Calculated properties

Task: estimate the PySCF (B3LYP, small basis) result for HF with acetic acid, 200 °C, 15000 Pa (remark: the pressure is the additive's, beside 1,000 Pa of HF).
Answer: helper saddle energy (nitride) -0.25 eV, proportion of the nitride etch rate attributable to the co-reactant 0.82, transition-state energy E_TS for the additive-assisted reaction on oxide 0.00 eV, log₁₀(nitride etch rate, nm/min) -1.92 and common logarithm of the selectivity for the nitride 2.11

Task: estimate the B3LYP-D3(BJ) result for HF in the presence of O=C(O)C(F)(F)Cl at 15000 Pa and 240 °C (remark: the pressure is the additive's, beside 1,000 Pa of HF).
Answer: helper saddle energy (nitride) -0.45 eV and transition-state energy E_TS for the additive-assisted reaction on oxide 0.22 eV